First-principles data

r²SCAN run on LaY2 (C2/m, no. 12) finished: energy above hull (E_hull) = 25 meV atom⁻¹, E_coh = 4.03 eV/atom, electronic density of states at the Fermi level N(EF) = 0.96 per eV per atom, unrenormalised electronic heat capacity coefficient = 6.81 mJ/(mol K²), density ρ = 4.94 g/cm3
r²SCAN, harmonic run on ScMoO4 (C2/m, no. 12) finished: ratio of the frequencies just above and just below the lowest phonon gap in r2SCAN (1 for a gapless spectrum) = 1, r2SCAN ZPE = 70.6 meV atom⁻¹, r2SCAN vibrational entropy at 298 K = 103.8 J/(mol K)
r²SCAN, harmonic, at constant volume run on Ba3PtZn2 (Pnma) finished: harmonic vibrational heat capacity at 298 K calculated with r2SCAN = 147.6 J/(mol K)
PBEsol+DMFT run on Y2FeAu (P4/mmm, no. 123) finished: electronic specific heat coefficient Cel/T = 13.496 mJ/(mol K²)
GGA-PBEsol run on antiperovskite Sr3NSb (Pm-3m, no. 221) finished: average linear thermal expansion coefficient at room temperature = 12.99 ppm/K, heat-capacity-weighted average of the mode Grüneisen parameters at room temperature = 1.364, heat capacity at constant pressure (300 K) = 119.55 J/(mol K), entropy at 298.15 K = 195.20 J/(mol K)
r²SCAN run on MgIn2 (Cmcm, no. 63) finished: energy above hull (E_hull) = 49 meV atom⁻¹, E_coh = 2.23 eV/atom, electronic density of states at the Fermi level N(EF) = 0.40 per eV per atom, unrenormalised electronic heat capacity coefficient = 2.82 mJ/(mol K²), density ρ = 5.79 g/cm3
r²SCAN, harmonic run on Fe3SnGe2 (P6/mmm, no. 191) finished: ratio of the frequencies just above and just below the lowest phonon gap in r2SCAN (1 for a gapless spectrum) = 1, r2SCAN ZPE = 32.9 meV atom⁻¹, r2SCAN vibrational entropy at 298 K = 193.2 J/(mol K)
r²SCAN run on CaNiIn6 (P4/mmm) finished: energy above hull (E_hull) = 43 meV atom⁻¹, E_coh = 2.90 eV/atom, electronic density of states at the Fermi level N(EF) = 0.32 per eV per atom, unrenormalised electronic heat capacity coefficient = 6.00 mJ/(mol K²), density ρ = 6.74 g/cm3
PBEsol+DMFT run on Co4Pd3Ru (Immm, no. 71) finished: electronic specific heat coefficient Cel/T = 186.80 mJ/(mol K²)
PBEsol+DMFT run on C6H8Cl6Cu2N4 (P-1, no. 2) (remark: not the ground state) finished: electronic specific heat coefficient Cel/T = 34.35 mJ/(mol K²)
PBEsol+DMFT run on Cr5Ir (P4/mmm), -3% biaxial strain in the (001) plane finished: electronic specific heat coefficient Cel/T = 18.732 mJ/(mol K²)
r²SCAN run on Ti12CoZn3 (P4/mmm, no. 123) finished: energy above hull (E_hull) = 88 meV atom⁻¹, E_coh = 4.15 eV/atom, electronic density of states at the Fermi level N(EF) = 1.05 per eV per atom, unrenormalised electronic heat capacity coefficient = 39.7 mJ/(mol K²), density ρ = 5.42 g/cm3
r²SCAN run on Sc4GeSe3 (I4/mmm) finished: phonon entropy at 50 K = 18.4 J/(mol K), phonon entropy at 100 K = 76.8 J/(mol K), phonon entropy at 200 K = 182.4 J/(mol K), phonon entropy at 298 K = 254.4 J/(mol K), phonon entropy at 600 K = 389.6 J/(mol K), phonon entropy at 1000 K = 490.4 J/(mol K)
r²SCAN+U run on monoclinic sodium nickel oxide (NaNiO2) finished: phonon entropy at 50 K = 1.6 J/(mol K), phonon entropy at 100 K = 11.6 J/(mol K), phonon entropy at 200 K = 41.2 J/(mol K), phonon entropy at 298 K = 68.8 J/(mol K), phonon entropy at 600 K = 129.2 J/(mol K), phonon entropy at 1000 K = 178.0 J/(mol K)
r²SCAN run on La2Pd3P4 (P-4m2, no. 115) finished: energy above hull (E_hull) = 9 meV atom⁻¹, E_coh = 4.88 eV/atom, electronic density of states at the Fermi level N(EF) = 0.34 per eV per atom, unrenormalised electronic heat capacity coefficient = 7.20 mJ/(mol K²), density ρ = 7.01 g/cm3
r²SCAN run on belovite-type NaSr3Gd(PO4)3F finished: heat capacity at constant volume (50 K) = 76 J/(mol K), heat capacity at constant volume (100 K) = 189 J/(mol K), heat capacity at constant volume (200 K) = 309 J/(mol K), heat capacity at constant volume (298 K) = 374 J/(mol K), heat capacity at constant volume (600 K) = 466 J/(mol K), heat capacity at constant volume (1000 K) = 500 J/(mol K)
PBEsol+DMFT run on Co2Pd4NiPt (Pm, no. 6) finished: electronic specific heat coefficient Cel/T = 161.76 mJ/(mol K²)
PET-OMAD-S (machine-learned potential) run on BaMg2P2 (I4/mmm) finished: entropy at 298.15 K = 153.00 J/(mol K)
r²SCAN run on Y4RuAg3 (P4/mmm, no. 123) finished: energy above hull (E_hull) = 14 meV atom⁻¹, E_coh = 4.27 eV/atom, electronic density of states at the Fermi level N(EF) = 0.67 per eV per atom, unrenormalised electronic heat capacity coefficient = 12.56 mJ/(mol K²), density ρ = 7.14 g/cm3
r²SCAN run on Rb2LiZnF6 (R-3m, no. 166) finished: energy above hull (E_hull) = 7 meV atom⁻¹, E_coh = 3.65 eV/atom, electronic density of states at the Fermi level N(EF) = 0.74 per eV per atom, unrenormalised electronic heat capacity coefficient = 17.5 mJ/(mol K²), density ρ = 4.21 g/cm3
PBEsol+DMFT run on Ta4CrW3N4 (I4mm, no. 107), biaxially strained by +3% in the (001) plane (remark: doubtful: the k-mesh, or the interpolation on it, may be too coarse) finished: electronic specific heat coefficient Cel/T = 8.94 mJ/(mol K²)
r²SCAN run on Ni3Pd4Cu (C2/m) finished: energy above hull (E_hull) = 43 meV atom⁻¹, E_coh = 4.28 eV/atom, electronic density of states at the Fermi level N(EF) = 0.80 per eV per atom, unrenormalised electronic heat capacity coefficient = 15.12 mJ/(mol K²), density ρ = 10.56 g/cm3
PBEsol+DMFT run on Zr3NbC2N2 (P-6m2, no. 187) finished: electronic specific heat coefficient Cel/T = 8.160 mJ/(mol K²)
r²SCAN run on KAgNpS3 (Cmcm, no. 63) finished: phonon entropy at 50 K = 32.4 J/(mol K), phonon entropy at 100 K = 84.6 J/(mol K), phonon entropy at 200 K = 165.0 J/(mol K), phonon entropy at 298 K = 219.6 J/(mol K), phonon entropy at 600 K = 321.0 J/(mol K), phonon entropy at 1000 K = 396.6 J/(mol K)